Simulation summary

[r²SCAN+rVV10] RbOsBr6 [R-3m]: sizes of spin moments (with spin-orbit coupling, Os) = 1.57 μB
[r2SCAN] Ba2K2NpO6 [C2/m, No. 12]: sizes of spin moments (with spin-orbit coupling, Np) = 0.95 μB, net spin moment (with spin-orbit coupling) = 0.95 μB per formula unit
[r2SCAN] Li2Cu2IrO6 [C2/m]: sizes of spin moments (with spin-orbit coupling, Cu) = 0.60 μB, sizes of spin moments (with spin-orbit coupling, Ir) = 0.91 μB
[r2SCAN] MnPt4Si3Sr2 [P-4m2, No. 115]: sizes of spin moments (with spin-orbit coupling, Mn) = 3.88 μB
[r²SCAN+U] MnNaO3Yb [Cmcm, No. 63]: sizes of spin moments (with spin-orbit coupling, Yb) = 0.83 μB, sizes of spin moments (with spin-orbit coupling, Mn) = 3.71 μB
[r2SCAN] Ir2MnNa2S6 [C2/m, No. 12]: sizes of spin moments (with spin-orbit coupling, Mn) = 3.20 μB
[r²SCAN+U] Na2O4PuY [P2/m, No. 10]: sizes of spin moments (with spin-orbit coupling, Pu) = 4.23 μB
[r²SCAN+rVV10] I3Nb [C2/m, No. 12]: sizes of spin moments (with spin-orbit coupling, Nb) = 1.13 μB
[r²SCAN+rVV10] Br4Cl2Cs2Pu [C2/m, No. 12]: sizes of spin moments (with spin-orbit coupling, Pu) = 3.71 μB
[r2SCAN] Ba2S6UV [Fm-3m, No. 225]: sizes of spin moments (with spin-orbit coupling, U) = 0.87 μB, sizes of spin moments (with spin-orbit coupling, V) = 1.73 μB, net spin moment (with spin-orbit coupling) = 2.89 μB per formula unit
[r2SCAN] FrLiCmO3 [Cmcm]: sizes of spin moments (with spin-orbit coupling, Cm) = 5.55 μB, net spin moment (with spin-orbit coupling) = 5.82 μB per formula unit
[r²SCAN+rVV10] K3MnSc3Te8 [R-3m, No. 166]: sizes of spin moments (with spin-orbit coupling, Mn) = 3.96 μB, net spin moment (with spin-orbit coupling) = 3.43 μB per formula unit